At the PET-OMat-S (machine-learned potential) level, FeB-type titanium monoboride shows a unit cell volume of 85.46 Å³ and a number of formula units Z of 4.
According to HSEsol, SnCaS2 [P4/mmm] has a cell volume V (4 atoms) of 92.77 Å³.